Computed values

r2SCAN+rVV10 run on AlOCl (space group Pca2₁), at T = 600 K finished: 50% quantile of the κL-weighted phonon frequency distribution for a 100 nm grain size = 274 cm-1, 90% quantile of the κL-weighted phonon frequency distribution for a 100 nm grain size = 448 cm-1
r2SCAN+rVV10 run on Ge₂SbSe₃ (space group P2₁/m), at T = 300 K finished: 50% quantile of the κL-weighted phonon frequency distribution for a 100 nm grain size = 47 cm-1, 90% quantile of the κL-weighted phonon frequency distribution for a 100 nm grain size = 100 cm-1
r2SCAN meta-GGA run on SrTiTeO6 (space group P312), at 300 K finished: 50% quantile of the κL-weighted phonon frequency distribution for a 100 nm grain size = 75 cm-1, 90% quantile of the κL-weighted phonon frequency distribution for a 100 nm grain size = 222 cm-1
r2SCAN meta-GGA run on CuBO₂ (space group I4̄2d), at T = 300 K finished: 50% quantile of the κL-weighted phonon frequency distribution for a 100 nm grain size = 258 cm-1, 90% quantile of the κL-weighted phonon frequency distribution for a 100 nm grain size = 615 cm-1